Simulation summary

When Co₆YZn₆ [Immm] is calculated with r²SCAN, the electron occupation of the 4d subshell per yttrium atom is 2.7, the barycentre of the filled part of the Y 4d band referenced to the Fermi energy is -2.76 eV, the electron occupation of the 3d subshell per cobalt atom is 7.9, the barycentre of the filled part of the Co 3d band referenced to the Fermi energy is -2.48 eV, the electron occupation of the 3d subshell per zinc atom is 10 and the barycentre of the filled part of the Zn 3d band referenced to the Fermi energy is -7.53 eV. We ran r²SCAN on ordered LaIn₁.₅Ga₀.₅ [Pmm2] and found that its electron occupation of the 5d subshell per lanthanum atom is 2.0, its barycentre of the filled part of the La 5d band referenced to the Fermi energy is -1.56 eV, its electron occupation of the 4f subshell per lanthanum atom is 0.1, its barycentre of the filled part of the La 4f band referenced to the Fermi energy is -1.25 eV, its electron occupation of the 5s subshell per indium atom is 1.0 and its barycentre of the filled part of the In 5s band referenced to the Fermi energy is -6.08 eV. We ran r²SCAN on BaMnO2Se [Cmcm] and found that its electron occupation of the 5p subshell per barium atom is 5.9, its mean energy of the filled barium 5p states measured from the valence band edge is -11.81 eV, its electron occupation of the 3d subshell per manganese atom is 5.0, its mean energy of the filled manganese 3d states measured from the valence band edge is -3.40 eV, its electron occupation of the 2p subshell per oxygen atom is 5.0 and its mean energy of the filled oxygen 2p states measured from the valence band edge is -3.47 eV. When Ba3Al2Sn2 [Immm] is calculated with r²SCAN, the electron occupation of the 5p subshell per tin atom is 3.7 and the barycentre of the filled part of the Sn 5p band referenced to the Fermi energy is -1.73 eV. We ran r²SCAN on TiMnRhGa [I-4m2] and found that its electron occupation of the 4s subshell per gallium atom is 1.2, its mean energy of the filled gallium 4s states measured from the valence band edge is -7.57 eV, its electron occupation of the 4p subshell per gallium atom is 2.8 and its mean energy of the filled gallium 4p states measured from the valence band edge is -3.41 eV. When Al₄Pt₄Y₃ [Immm] is calculated with r²SCAN, the electron occupation of the 4d subshell per yttrium atom is 2.0, the barycentre of the filled part of the Y 4d band referenced to the Fermi energy is -2.86 eV, the electron occupation of the 5d subshell per platinum atom is 9.0, the barycentre of the filled part of the Pt 5d band referenced to the Fermi energy is -3.82 eV, the electron occupation of the 3p subshell per aluminum atom is 2.2 and the barycentre of the filled part of the Al 3p band referenced to the Fermi energy is -3.35 eV. When CuS₅Sn₂U [Cmc2₁] is calculated with r2SCAN+rVV10, the electron occupation of the 3d subshell per copper atom is 9.6, the mean energy of the filled copper 3d states measured from the valence band edge is -2.34 eV, the electron occupation of the 6d subshell per uranium atom is 2.7, the electron occupation of the 5f subshell per uranium atom is 2.8, the mean energy of the filled uranium 5f states measured from the valence band edge is -1.67 eV and the electron occupation of the 5s subshell per tin atom is 1.8. When RbTlWCl6 [P-31c] is calculated with r2SCAN+U+rVV10, the electron occupation of the 4p subshell per rubidium atom is 6.0, the mean energy of the filled rubidium 4p states measured from the valence band edge is -9.57 eV, the electron occupation of the 6s subshell per thallium atom is 2.0, the mean energy of the filled thallium 6s states measured from the valence band edge is -3.63 eV, the electron occupation of the 6p subshell per thallium atom is 0.7 and the electron occupation of the 5d subshell per tungsten atom is 4.2. We ran r2SCAN+rVV10 on C₁₄H₁₇N₃O₂ [P1̄] and found that its electron occupation of the 2p subshell per carbon atom is 2.7, its mean energy of the filled carbon 2p states measured from the valence band edge is -4.50 eV, its electron occupation of the 1s subshell per hydrogen atom is 0.6, its mean energy of the filled hydrogen 1s states measured from the valence band edge is -5.01 eV, its electron occupation of the 2p subshell per oxygen atom is 4.7 and its mean energy of the filled oxygen 2p states measured from the valence band edge is -3.60 eV. We ran r²SCAN on Ge₅La₁₂Sn [Immm] and found that its electron occupation of the 5p subshell per tin atom is 3.0, its barycentre of the filled part of the Sn 5p band referenced to the Fermi energy is -1.64 eV, its electron occupation of the 4s subshell per germanium atom is 1.3, its barycentre of the filled part of the Ge 4s band referenced to the Fermi energy is -8.14 eV, its electron occupation of the 4p subshell per germanium atom is 2.8 and its barycentre of the filled part of the Ge 4p band referenced to the Fermi energy is -2.09 eV. We ran r²SCAN on CoFeGaTa [F4̄3m] and found that its electron occupation of the 5d subshell per tantalum atom is 4.1, its barycentre of the filled part of the Ta 5d band referenced to the Fermi energy is -3.15 eV, its electron occupation of the 3d subshell per iron atom is 6.9, its barycentre of the filled part of the Fe 3d band referenced to the Fermi energy is -2.03 eV, its electron occupation of the 3d subshell per cobalt atom is 7.8 and its barycentre of the filled part of the Co 3d band referenced to the Fermi energy is -2.60 eV. We ran r²SCAN on C₅NbTi₅ [C2/m] and found that its electron occupation of the 3d subshell per titanium atom is 2.7, its barycentre of the filled part of the Ti 3d band referenced to the Fermi energy is -2.89 eV, its electron occupation of the 4d subshell per niobium atom is 3.9, its electron occupation of the 2p subshell per carbon atom is 3.3 and its barycentre of the filled part of the C 2p band referenced to the Fermi energy is -3.58 eV. When Mg5Ag2In4 [Pbam] is calculated with r²SCAN, the electron occupation of the 4d subshell per silver atom is 9.8, the barycentre of the filled part of the Ag 4d band referenced to the Fermi energy is -5.66 eV, the electron occupation of the 5s subshell per indium atom is 1.5, the barycentre of the filled part of the In 5s band referenced to the Fermi energy is -5.47 eV, the electron occupation of the 5p subshell per indium atom is 2.9 and the barycentre of the filled part of the In 5p band referenced to the Fermi energy is -2.97 eV. We ran r²SCAN on ScGeSbO6 [P42nm] and found that its electron occupation of the 5s subshell per antimony atom is 0.7, its mean energy of the filled antimony 5s states measured from the valence band edge is -8.55 eV, its electron occupation of the 5p subshell per antimony atom is 1.1, its mean energy of the filled antimony 5p states measured from the valence band edge is -5.05 eV, its electron occupation of the 2p subshell per oxygen atom is 5.0 and its mean energy of the filled oxygen 2p states measured from the valence band edge is -2.81 eV. When AgAu₁₄Sn [P4/mmm] is calculated with r²SCAN, the electron occupation of the 5p subshell per tin atom is 2.9 and the barycentre of the filled part of the Sn 5p band referenced to the Fermi energy is -4.44 eV. We ran r²SCAN on Ag₈In₂Sc [C2/m] and found that its electron occupation of the 3d subshell per scandium atom is 1.8, its barycentre of the filled part of the Sc 3d band referenced to the Fermi energy is -2.30 eV, its electron occupation of the 4d subshell per silver atom is 9.8, its barycentre of the filled part of the Ag 4d band referenced to the Fermi energy is -5.23 eV, its electron occupation of the 5s subshell per indium atom is 1.3 and its barycentre of the filled part of the In 5s band referenced to the Fermi energy is -5.94 eV. We ran r²SCAN on B₂Ru₅SiY₂ [P4/mbm] and found that its electron occupation of the 4d subshell per yttrium atom is 2.1, its barycentre of the filled part of the Y 4d band referenced to the Fermi energy is -2.61 eV, its electron occupation of the 4d subshell per ruthenium atom is 7.3, its barycentre of the filled part of the Ru 4d band referenced to the Fermi energy is -2.23 eV, its electron occupation of the 3p subshell per silicon atom is 2.7 and its barycentre of the filled part of the Si 3p band referenced to the Fermi energy is -3.62 eV. When C₂₂H₂₄CuN₄O₄ [P1̄] is calculated with r2SCAN+rVV10, the electron occupation of the 2p subshell per carbon atom is 2.7, the mean energy of the filled carbon 2p states measured from the valence band edge is -5.23 eV, the electron occupation of the 2p subshell per oxygen atom is 4.7 and the mean energy of the filled oxygen 2p states measured from the valence band edge is -3.70 eV. We ran r²SCAN on ZrCuB [Cmcm] and found that its electron occupation of the 4d subshell per zirconium atom is 3.1, its barycentre of the filled part of the Zr 4d band referenced to the Fermi energy is -2.63 eV, its electron occupation of the 3d subshell per copper atom is 9.7, its barycentre of the filled part of the Cu 3d band referenced to the Fermi energy is -3.28 eV, its electron occupation of the 2p subshell per boron atom is 2.6 and its barycentre of the filled part of the B 2p band referenced to the Fermi energy is -3.63 eV. When CuPd₂Zn₅ [I4/mmm] is calculated with r²SCAN, the electron occupation of the 4d subshell per palladium atom is 9.6, the barycentre of the filled part of the Pd 4d band referenced to the Fermi energy is -3.34 eV, the electron occupation of the 3d subshell per copper atom is 9.8, the barycentre of the filled part of the Cu 3d band referenced to the Fermi energy is -3.34 eV, the electron occupation of the 3d subshell per zinc atom is 10 and the barycentre of the filled part of the Zn 3d band referenced to the Fermi energy is -7.72 eV. We ran r2SCAN+rVV10 on Ag₈AuTe₆ [R3̄] and found that its electron occupation of the 4d subshell per silver atom is 9.9, its barycentre of the filled part of the Ag 4d band referenced to the Fermi energy is -4.73 eV, its electron occupation of the 5d subshell per gold atom is 9.6, its barycentre of the filled part of the Au 5d band referenced to the Fermi energy is -4.65 eV, its electron occupation of the 5s subshell per tellurium atom is 1.9 and its barycentre of the filled part of the Te 5s band referenced to the Fermi energy is -11.37 eV. When RuScY₂ [Pnma] is calculated with r²SCAN, the electron occupation of the 4d subshell per yttrium atom is 2.0, the barycentre of the filled part of the Y 4d band referenced to the Fermi energy is -1.68 eV, the electron occupation of the 3d subshell per scandium atom is 1.7, the barycentre of the filled part of the Sc 3d band referenced to the Fermi energy is -1.61 eV, the electron occupation of the 4d subshell per ruthenium atom is 7.6 and the barycentre of the filled part of the Ru 4d band referenced to the Fermi energy is -2.20 eV. We ran r2SCAN+rVV10 on C₁₂H₁₄N₂OS [P1̄] and found that its electron occupation of the 2p subshell per carbon atom is 2.7, its mean energy of the filled carbon 2p states measured from the valence band edge is -5.03 eV, its electron occupation of the 1s subshell per hydrogen atom is 0.6, its mean energy of the filled hydrogen 1s states measured from the valence band edge is -5.43 eV, its electron occupation of the 2p subshell per oxygen atom is 4.6 and its mean energy of the filled oxygen 2p states measured from the valence band edge is -4.02 eV. We ran r2SCAN+U+rVV10 on Cu(HSeO₃)₂·2H₂O [P2₁/c] and found that its electron occupation of the 3d subshell per copper atom is 9.2, its mean energy of the filled copper 3d states measured from the valence band edge is -3.13 eV, its electron occupation of the 1s subshell per hydrogen atom is 0.4, its mean energy of the filled hydrogen 1s states measured from the valence band edge is -7.31 eV, its electron occupation of the 4p subshell per selenium atom is 2.1 and its mean energy of the filled selenium 4p states measured from the valence band edge is -5.17 eV.